r2SCAN meta-GGA gives amorphous SiO2/HfO2 with an oxide layer of 50% Al and 50% Be (remark: a learned potential made the glass) a Vth shift of 0.257 V, a change in thickness on adding the layer of 1.53 Å and an excess energy per cation over the crystalline oxide of 0.467 eV. r2SCAN meta-GGA predicts that the amorphous-SiO2/mostly crystalline HfO2 interface with an oxide layer of Gd and Tm in a 50:50 ratio (remark: a learned potential made the glass) has a Vth shift of -0.281 V, a change in thickness on adding the layer of 2.604 Å and an excess energy per cation over the crystalline oxide of -0.010 eV. r2SCAN meta-GGA predicts that amorphous SiO2/HfO2 with an oxide layer of 75% Y and 25% Ce (remark: a learned potential made the glass) has a Vth shift of -0.280 V, a change in thickness on adding the layer of 2.65 Å and an excess energy per cation over the crystalline oxide of 0.133 eV. r2SCAN meta-GGA gives the amorphous-SiO2/mostly crystalline HfO2 interface with an oxide layer of Ge and Mo in a 50:50 ratio (remark: a learned potential made the glass) a Vth shift of -0.362 V, a change in thickness on adding the layer of 3.637 Å and an excess energy per cation over the crystalline oxide of 0.161 eV.